Simulation summary

1. La2CaTe4 in I-42d: hybrid DFT (HSE06) total spin moment 0.00 μB/formula unit